Computed values

With PET-OMAD, quasi-harmonic to first order, at constant pressure (on a structure that the potential relaxed and DFT didn't), we obtain for CuRbS (P63/mmc, hexagonal) a heat capacity at constant pressure at 300 K by a learned potential of 73.5 J/(mol K).
Calculations on Zn2Au5MgPr2 (R-3m, rhombohedral) with a learned potential, quasi-harmonic to first order, at constant pressure, on a structure that the potential relaxed and DFT didn't yield a heat capacity at constant pressure at 300 K by a learned potential of 250 J/(mol K).
With PET-OMAD, quasi-harmonic to first order, at constant pressure (on a structure that the potential relaxed and DFT didn't), we obtain for TcSiP (Cmc21, orthorhombic) a heat capacity at constant pressure at 300 K by a learned potential of 62.1 J/(mol K).
Calculations on InCd2Pd2 (P4/mbm, tetragonal) with PET-OMAD, quasi-harmonic to first order, at constant pressure (on a structure that the potential relaxed and DFT didn't) yield a heat capacity at constant pressure at 300 K by a learned potential of 126.5 J/(mol K).